First-principles data

Na2Pd3In in R-3m was studied in r²SCAN, where its unit cell volume (hexagonal axes, Z = 3) equals 345.2 Å³.

Within GGA-PBE, Mn2FeSn in P2_1/m, no. 11 is found to have a unit cell volume (8 atoms) of 114.5 Å³ and a volume per atom of 14.31 Å³.

Within r²SCAN, Cu3GaO6 in Pna2_1, no. 33 is found to have a unit cell volume (Z = 4) of 394.4 Å³ and a volume per atom of 9.860 Å³.

Sr2TiNbO6 in P4/mmm was studied in GGA-PBEsol, where its unit cell volume (10 atoms) equals 124.1 Å³.

Within r2SCAN+rVV10, Ni2SnO4 in Fd-3m, no. 227 (remark: not the ground state) is found to have a unit cell volume (Z = 8) of 615.0 Å³.

ScGaO3 in R32, no. 155 was studied in SevenNet-l3i5 (machine-learned potential), where its unit cell volume (hexagonal axes) equals 330.5 Å³, its number of formula units Z equals 6 and its volume per atom equals 11.02 Å³.

AgUF6 in P4_2/m, no. 84 was studied in r²SCAN, where its unit cell volume (16 atoms) equals 232.8 Å³.

Fe3V(PO4)4 in Pm, no. 6 was studied in r2SCAN+U, where its unit cell volume (Z = 1) equals 277.0 Å³ and its volume per atom equals 11.54 Å³.

MgAcGeBr in R-3m, no. 166 was studied in rVV10, where its unit cell volume (hexagonal axes, 24 atoms) equals 747.1 Å³.

Within r²SCAN, Mn4Ni3Cu8Au in Amm2, no. 38 is found to have a unit cell volume of 393.9 Å³ and a number of atoms in the cell of 32.

Within GGA-PBE, Hg2As3I in C2/c, no. 15 is found to have a unit cell volume of 684.3 Å³ and a number of atoms in the cell of 24.

ZnCdAlGa3O8 in P-1, no. 2 was studied in GGA-PBEsol, where its unit cell volume equals 148.9 Å³, its number of formula units Z equals 1 and its volume per atom equals 10.63 Å³.